First-principles data

| Crystal | Symmetry | System | Functional | Remark | ΔHf (EF = E_VBM + Eg/2) [eV] |
|---|---|---|---|---|---|
| CdAg₂SiTe₄ | I4̄2m | indium substituting for cadmium, at the chemical potential limit most favorable to the defect | r2SCAN+rVV10 with HSE06 band edges | - | 0.66 |
| CdZnS2 | Pmc21 | Al on Zn's site, in the growth that favours it most | r2SCAN with HSE06 band edges | - | -0.56 |
| ZnHgMg₂S₄ | I4̄2m | zinc vacancy, at the chemical potential limit most favorable to the defect | r2SCAN with HSE06 band edges | further charges may be stable | 2.24 |
| Ga₅P₃Se₃ | Pmm2 | nitrogen substituting for selenium, lattice site 2h, frac. coords 0.5 0.34 0.73, in the growth limit where the defect forms most readily | r2SCAN with HSE06 band edges | further charges may be stable | 1.62 |
| CdMg₂S₃ | Fdd2 | nitrogen substituting for sulfur, 16b lattice site, (x, y, z) = (0.0, 0.25, 0.37), growth limit where this defect forms most easily | r2SCAN with HSE06 band edges | - | 2.62 |
| Zn₃TeSe₂ | Cc | tellurium vacancy, at the chemical potential limit most favorable to the defect | r2SCAN+rVV10 with HSE06 band edges | - | 2.38 |
| Zn₃MgS₄ | P4̄3m | native sulfur interstitial, at the chemical potential limit most favorable to the defect | r2SCAN with HSE06 band edges | - | 1.93 |
| InCd₂AgSe₄ | I4̄2m | magnesium substituting for indium, at the chemical potential limit most favorable to the defect | r2SCAN+rVV10 with HSE06 band edges | - | 0.59 |
| AuSeO₃Cl | P1̄ | native gold interstitial, in equilibrium with the host's decomposition products | r2SCAN+rVV10 with HSE06 band edges | further charges may be stable | 0.28 |
| Cd₂SeS | P3m1 | chromium substituting for cadmium, 1b site (1/3, 2/3, 0.48), under the growth conditions most favorable for the defect | r2SCAN+rVV10 with HSE06 band edges | - | 1.07 |
| CaAl₂O₇B₂ | R3̄c | hydrogen in an interstitial position, at the chemical potential limit most favorable to the defect | r2SCAN with HSE06 band edges | - | 0.95 |
| 6H-SiC | - | phosphorus substituting for carbon, 2b site (1/3, 2/3, 0.71), under the growth conditions most favorable for the defect | r2SCAN with HSE06 band edges | further charges may be stable | 1.39 |
| ScAl7N8 | Cm | Tm on Sc's site, in the growth that favours it most | r2SCAN with HSE06 band edges | - | 0.69 |
| WBa₂O₃F₄ | Cc | fluorine antisite on the oxygen site, 4a position (0.06, 0.41, 0.18), optimal growth conditions for forming this defect | r2SCAN with HSE06 band edges | - | -0.98 |
| SnCu₄P₁₀ | R3m | silicon substituting for phosphorus, 9b lattice site, (x, y, z) = (0.17, 0.83, 0.33), growth limit where this defect forms most easily | r2SCAN with HSE06 band edges | - | 1.15 |
| Zn₂HgS₃ | Fdd2 | sulfur antisite on the zinc site, 8a position (0, 0, 1.0), optimal growth conditions for forming this defect | r2SCAN with HSE06 band edges | - | 2.02 |
| Al₂Y₄O₉ | P2₁/c | chlorine substituting for oxygen, Wyck. 4e, frac. coords 0.19 0.0 0.61, defect's lowest-energy growth limit | r2SCAN with HSE06 band edges | - | -0.61 |
| Cd3ZnS4 | P-43m | Li on Zn's site, in the growth that favours it most | r2SCAN with HSE06 band edges | - | 0.32 |
| Zn₅SeS₄ | I4̄m2 | zinc vacancy, Wyck. 4e, frac. coords 0 0 0.2, defect's lowest-energy growth limit | r2SCAN with HSE06 band edges | further charges may be stable | 1.13 |
| CuAu-ordered Ga₂SbAs | - | arsenic antisite on the antimony site, at the chemical potential limit most favorable to the defect | r2SCAN+rVV10 with HSE06 band edges | - | -0.10 |
| shandite-type SnInCo₃S₂ | - | phosphorus substituting for sulfur, at the chemical potential limit most favorable to the defect | r2SCAN with HSE06 band edges | - | 0.95 |
| CsSbF6 | R-3 | Mo on Sb's site, in the growth that favours it most | r2SCAN with HSE06 band edges | - | -0.03 |
| CuP₁₀ | P1̄ | copper vacancy, 2i, frac. coords. 0.23 0.12 0.47, growth conditions minimizing the defect's E_form | r2SCAN+rVV10 with HSE06 band edges | further charges may be stable | 0.64 |
| Zn₄P₆ON₁₂ | I4̄3m | zinc antisite on the nitrogen site, in equilibrium with the host's decomposition products | r2SCAN with HSE06 band edges | further charges may be stable | 4.69 |
| CdAg₂GeTe₃Se | Cm | selenium vacancy, at the chemical potential limit most favorable to the defect | r2SCAN+rVV10 with HSE06 band edges | further charges may be stable | 1.65 |
| MgCa₂BaSi₂O₈ | P3̄ | dysprosium substituting for calcium, at the chemical potential limit most favorable to the defect | r2SCAN with HSE06 band edges | - | -0.45 |
| Bi3InSe6 | R3m | Se vacancy, site 3a at 0 0 0.41, in the growth that favours it most | r2SCAN+rVV10 with HSE06 band edges | further charges may be stable | 0.93 |
| Ga₃CuAs₂Se₂ | P4̄m2 | gallium antisite on the copper site, at the chemical potential limit most favorable to the defect | r2SCAN with HSE06 band edges | further charges may be stable | 0.75 |
| GaAl3N4 | Cm | Mg on Al's site, site 2a at 0.75 0 0.08, in the growth that favours it most | r2SCAN with HSE06 band edges | further charges may be stable | 0.55 |
| MgAg₂SiS₄ | I4̄ | sulfur vacancy, at the chemical potential limit most favorable to the defect | r2SCAN with HSE06 band edges | - | 2.20 |
| CdGaSbSe | R3m | Se on Sb's site, in the growth that favours it most | r2SCAN+rVV10 with HSE06 band edges | - | 0.55 |
| Ra2B5O9I | Pnn2 | I vacancy, site 2b at 0 0.5 -0.13, in the growth that favours it most | r2SCAN with HSE06 band edges | - | -0.09 |